Compound  Symmetry  Functional  Result
Ca3MgFe2C6O18  P-1  r2SCAN+U and HSE06  frequency ω of the strongest infrared-active mode 1427 cm^-1; integrated intensity of the strongest infrared absorption band 8537 km/mol; combined IR intensity of all vibrational modes 23063 km/mol; highest LO frequency of the IR-active modes 1586 cm^-1
Y2SCl4  C2/c  r2SCAN shifted to the HSE06 gap  refractive index n along [010] at λ = 589 nm 2.07; refractive index at 589 nm for light polarized at 4° to a 2.10; n (λ = 589 nm, E nearly ⊥ ab) 2.15
Mo3N2  R-3m  r2SCAN+rVV10  K_0 346 GPa
BaSrSi4  C2221  r²SCAN  mean Bader atomic volume of barium 26.4 Å³; mean Bader atomic volume of strontium 20.1 Å³; mean Bader atomic volume of silicon 25.0 Å³